1. monoclinic Bi2(AsO5)(OH) (No. 8): r²SCAN 4s orbital population per As atom (occupied states) 0.6, occupied As 4s band center relative to the valence band maximum -9.11 eV, 4p orbital population per As atom (occupied states) 1.2, occupied As 4p band center relative to the valence band maximum -5.31 eV, 2p orbital population per O atom (occupied states) 5.0, occupied O 2p band center relative to the valence band maximum -2.74 eV
2. hexagonal ScCoSb (No. 189): r²SCAN 11 component of the elastic stiffness tensor in Voigt notation 153 GPa, 12 component of the elastic stiffness tensor in Voigt notation 65.4 GPa, 13 component of the elastic stiffness tensor in Voigt notation 80.9 GPa, 33 component of the elastic stiffness tensor in Voigt notation 196 GPa, 44 component of the elastic stiffness tensor in Voigt notation 68.1 GPa
3. La2Pd2SnP (P-6m2): r²SCAN modulus of rigidity 30.9 GPa, Young's modulus E 83.0 GPa, transverse contraction ratio 0.34, crystal density 7.46 g cm⁻³, bulk modulus (K) 84.5 GPa, AU 0.22
4. Li2TiS3 (R-3): HSE calculated VBM–CBM gap 1.56 eV
5. tetragonal Ba3Cu2Sc2O5S2 (No. 139), hole carriers: r2SCAN + SOC Seebeck coefficient α for a doping density of 1e+18/cm³ at 900 K 715 uV/K, Seebeck coefficient α for a doping density of 1e+19/cm³ at 900 K 517 uV/K, Seebeck coefficient α for a doping density of 1e+20/cm³ at 900 K 319 uV/K, Seebeck coefficient α for a doping density of 1e+21/cm³ at 900 K 128 uV/K
6. monoclinic Ba2PmPaS6 (No. 14): r2SCAN+rVV10 5p orbital population per Ba atom (occupied states) 6.0, occupied Ba 5p band center relative to the valence band maximum -11.69 eV, 5d orbital population per Pm atom (occupied states) 1.9, 6d orbital population per Pa atom (occupied states) 2.8, 5f orbital population per Pa atom (occupied states) 1.7, occupied Pa 5f band center relative to the valence band maximum -0.91 eV
7. tetragonal La3BiO2(103) slab (No. 139): r²SCAN surface energy σ 0.71 J/m^2
8. C6H26N4O10S2 (P-1): HSE calculated VBM–CBM gap 7.46 eV